First-principles data

r2SCAN+rVV10 shifted to the HSE06 gap gives monoclinic RbInAs (C2/m, no. 12) a n_c(589 nm) of 3.06, an index of refraction along b at a wavelength of 589 nm of 3.62 and a n(589 nm) for E ⊥ bc of 3.73.
r2SCAN shifted to the HSE06 gap gives orthorhombic BaPbGa4O8 (Imm2, no. 44) an index of refraction along a at a wavelength of 589 nm of 1.91, an index of refraction along b at a wavelength of 589 nm of 1.94 and a n_c(589 nm) of 1.93.
r2SCAN+rVV10 shifted to the HSE06 gap predicts that monoclinic K2LiPaS4 (P2/m, no. 10) has a n (λ = 589 nm, E at 46° to c) of 2.14, an index of refraction along b at a wavelength of 589 nm of 2.35 and a 589 nm refractive index along an indicatrix axis inclined at 28° to a of 2.42.
r2SCAN shifted to the HSE06 gap predicts that monoclinic KAm2NbO6 (C2/m, no. 12) has a n (λ = 589 nm, E at 45° to c) of 2.05, a 589 nm refractive index along an indicatrix axis inclined at 29° to a of 2.07 and an index of refraction along b at a wavelength of 589 nm of 2.08.
r2SCAN shifted to the HSE06 gap + spin-orbit coupling predicts that Na2TlSbBr6 (R3) has an index of refraction at 589 nm for light polarized perpendicular to the c-axis of 2.25 and a n_c(589 nm) of 2.24.
r2SCAN+rVV10 shifted to the HSE06 gap gives triclinic C10H10MnN8O6 (P-1, no. 2) a 589 nm refractive index along an indicatrix axis inclined at 49° to a of 1.45, a n (λ = 589 nm, E at 46° to c) of 1.81 and a RI at 589 nm (vibration direction 27° from b) of 1.94.
r2SCAN+U+rVV10 shifted to the HSE06 gap gives monoclinic Ag3MoCl7 (Cm, no. 8) a n(589 nm) for E ⊥ bc of 1.22, an index of refraction along b at a wavelength of 589 nm of 1.74 and a n_c(589 nm) of 1.97.
r2SCAN+rVV10 shifted to the HSE06 gap gives orthorhombic C12H12HoNaO12 (C2221, no. 20) an index of refraction along a at a wavelength of 589 nm of 1.73, an index of refraction along b at a wavelength of 589 nm of 1.83 and a n_c(589 nm) of 1.58.
r2SCAN shifted to the HSE06 gap predicts that monoclinic CsKAgF6 (C2, no. 5) has a 589 nm refractive index along an indicatrix axis inclined at 45° to a of 1.64, an index of refraction along b at a wavelength of 589 nm of 1.67 and a n (λ = 589 nm, E at 44° to c) of 1.77.
r2SCAN shifted to the HSE06 gap gives orthorhombic Tl2Cu2SnS4 (Ibam, no. 72) an index of refraction along a at a wavelength of 589 nm of 3.35, an index of refraction along b at a wavelength of 589 nm of 3.84 and a n_c(589 nm) of 3.37.
r2SCAN shifted to the HSE06 gap predicts that orthorhombic AgRhGeS4 (Imma, no. 74) has an index of refraction along a at a wavelength of 589 nm of 3.98, an index of refraction along b at a wavelength of 589 nm of 4.12 and a n_c(589 nm) of 3.92.
r2SCAN shifted to the HSE06 gap predicts that monoclinic LiNbTe3O12 (P2, no. 3) has an index of refraction along a at a wavelength of 589 nm of 1.95, an index of refraction along b at a wavelength of 589 nm of 2.02 and a n_c(589 nm) of 2.05.
r2SCAN+rVV10 shifted to the HSE06 gap predicts that monoclinic Tl2HfBr2Cl4 (C2/m, no. 12) has a n(589 nm) nearly ⊥ bc of 2.09, an index of refraction along b at a wavelength of 589 nm of 2.10 and a n (λ = 589 nm, E at 4° to c) of 2.11.
r2SCAN shifted to the HSE06 gap predicts that orthorhombic Ca2GaAlO5 (Ima2, no. 46) has an index of refraction along a at a wavelength of 589 nm of 1.86, an index of refraction along b at a wavelength of 589 nm of 1.81 and a n_c(589 nm) of 1.81.
r2SCAN+rVV10 shifted to the HSE06 gap gives monoclinic Cs2P3Se6 (P21/c, no. 14) a n (λ = 589 nm, E at 61° to c) of 2.44, an index of refraction along b at a wavelength of 589 nm of 2.61 and a 589 nm refractive index along an indicatrix axis inclined at 24° to a of 2.65.
r2SCAN+rVV10 shifted to the HSE06 gap gives rhombohedral CsPuSeS (R3m, no. 160) an index of refraction at 589 nm for light polarized perpendicular to the c-axis of 2.56 and a n_c(589 nm) of 2.21.